In$_2$Na$_3$O$_6$Y [C2/m, #12] by r2SCAN => cell volume (Z = 2) 308.2 Å³
ordered Sn$_{0.25}$Si$_{0.75}$ [P3m1, #156] by r2SCAN => cell volume 93.83 Å³, number of atoms in the cell 4
AlCo$_3$Ti$_2$ [Cmmm, #65] by r2SCAN => cell volume (Z = 2) 152.3 Å³, volume per atom 12.69 Å³
NiGe2Te2Se2 [R-3m] by r2SCAN => cell volume (hexagonal axes, 21 atoms) 503.4 Å³